First-principles data

- SrMgSn3 intermetallic (I-4m2, #119): DFT (r2SCAN) (remark: metallic, and in good metals electrons carry most of the heat) bulk/shear modulus ratio 8.09, longitudinal wave velocity 2.96 km s⁻¹, shear-wave speed cs 0.96 km s⁻¹, average sound velocity 1.10 km s⁻¹, θD 105 K, κL,min 0.28 W/(m·K)
- copper bismuth oxide Cu7BiO12 (Im-3, #204): HISS electronic DOS in a window of about ±0.4 eV centered on the Fermi energy 0.217 states/eV per atom
- non-crystalline Ge34S9Te57: DFT (r2SCAN) (remark: a learned potential made the glass) low-frequency dielectric constant 24.023
- potassium hexafluorophosphate (KPF6) (R-3, #148): DFT (r2SCAN) rms vibrational amplitude of potassium in the c direction at 298 K 0.145 angstrom, rms displacement of K perpendicular to c at 298 K 0.164 angstrom, rms vibrational amplitude of phosphorus in the c direction at 298 K 0.133 angstrom, rms displacement of P perpendicular to c at 298 K 0.122 angstrom, rms vibrational amplitude of fluorine in the c direction at 298 K 0.177 angstrom, rms displacement of F perpendicular to c at 298 K 0.161 angstrom
- zinc oxide (ZnO) (F-43m, #216), +1.6% biaxial strain in the (110) plane: hybrid DFT (HSE06) calculated electronic band gap 2.13 eV [expt.: unstrained ZnO (zinc blende, F-43m): band gap 3.27 eV]
- α-ThSi2-type lanthanum digermanide: DFT (r2SCAN) ⟨q_Bader⟩(La) 1.49 e, ⟨q_Bader⟩(Ge) -0.74 e
- UNi4Zn intermetallic (F-43m, #216), Hf(U), 1 in 4: r²SCAN-L electronic DOS in a window of about ±0.4 eV centered on the Fermi energy 1.110 states/eV per atom
- MgCr2O10P2 (P-1, #2): hybrid DFT (HSE06) calculated smallest direct gap 1.63 eV
- Ca3Ir2Sn4 intermetallic (C2/m, #12): DFT (r2SCAN) partial DOS of Ca 3d states at EF per eV and Ca atom 0.26, partial DOS of Ir 5d states at EF per eV and Ir atom 0.47, partial DOS of Sn 5s states at EF per eV and Sn atom 0.043, partial DOS of Sn 5p states at EF per eV and Sn atom 0.36
- TlRb5Cl2Br4 (Cm, #8): r²SCAN+SOC (remark: doubtful: it includes the strain energy of another functional's geometry) formation energy -1.94 eV per atom
- titanium platinum germanide TiPtGe (P63/mmc, #194): PET-OMAD-S (machine-learned potential) formation energy -0.79 eV per atom
- rubidium nickel fluoride Rb4Ni3F10 (I4/mmm, #139): r²SCAN+U mass per unit volume 4.70 g cm⁻³, formation energy with respect to competing phases -1 meV/atom
- SrPdAuAl2 intermetallic (P4/nmm, #129): DFT (r2SCAN) Pd 4d orbital occupancy per atom 9.4, centroid of the occupied Pd 4d PDOS (EF = 0) -3.62 eV, Au 5d orbital occupancy per atom 9.7, centroid of the occupied Au 5d PDOS (EF = 0) -5.28 eV, Al 3p orbital occupancy per atom 2.3, centroid of the occupied Al 3p PDOS (EF = 0) -2.80 eV
- niobium tantalum tungsten silicide NbTaW2Si2 (Fmm2, #42): PET-OMat-S (machine-learned potential) lowest q = 0 optical phonon frequency ν_opt (minus sign if imaginary) 104.4 1/cm
- lanthanum rhodium palladium phosphide LaRhPdP2 (P4/nmm, #129): DFT (r2SCAN) first-neighbor distance r(Pd–P) 2.42 angstrom, first-neighbor distance r(Rh–P) 2.46 angstrom, first-neighbor distance r(La–P) 3.20 angstrom
- Sr2TiRuO6 (I4/m): DFT (r2SCAN) local magnetic moment on Ti -0.08 Bohr magnetons, local magnetic moment on Ru 1.12 Bohr magnetons